Calculated properties

Task: estimate the DFT-r2SCAN result for orthorhombic lithium lanthanum ruthenium oxide (LiLaRu2O6) (Imm2, no. 44).
Answer: cell volume V (20 atoms) 228.0 Å³

Q: What does DFT-PBEsol give for orthorhombic Al3Bi3InP (Pmm2, no. 25)?
A: The unit cell volume is 237.8 Å³ and the number of formula units Z is 1.

Q: What does PET-OMat-S (machine-learned potential) give for hexagonal BP (P-6m2, no. 187)?
A: The unit cell volume (2 atoms) is 20.92 Å³.

Q: What does rVV10 give for trigonal NbSe4Te4W3 (P3m1, no. 156)?
A: The unit cell volume (12 atoms) is 291.9 Å³.

Task: estimate the r²SCAN+D3(BJ)-ATM result for tetragonal AgCsPo (P4/nmm, no. 129).
Answer: conventional cell volume (6 atoms) 225.4 Å³

Q: What does DFT-PBEsol give for cubic perovskite BaO3Zr?
A: The unit cell volume (5 atoms) is 73.28 Å³.

Task: estimate the GFN1-xTB (tight binding) result for MoS2 (R-3m) (remark: doubtful: it relaxed to a cell whose proportions differ from the given one's by over 8%).
Answer: unit cell volume (hexagonal axes) 170.0 Å³ and number of atoms in the cell 9

Task: estimate the DFT-PBEsol result for tetragonal intermetallic WCo2Pt (I-4m2, no. 119).
Answer: cell volume (8 atoms) 101.0 Å³

Task: estimate the DFT-r2SCAN result for CdI2-type H2O2Zn.
Answer: cell volume (5 atoms) 40.45 Å³

Q: What does vdW-DF-cx give for monoclinic ordered LaPtSb0.5As0.5 (C2/m, no. 12)?
A: The cell volume V is 564.7 Å³, the number of atoms in the cell is 24 and the volume per atom is 23.53 Å³.

Q: What does DFT-HSE06 give for hexagonal intermetallic HfCuGa (P-6m2, no. 187)?
A: The cell volume (6 atoms) is 98.05 Å³.

Task: estimate the DFT-r2SCAN result for orthorhombic intermetallic Ag4ZnGa2 (Immm, no. 71).
Answer: volume of the conventional unit cell 236.3 Å³ and number of formula units Z 2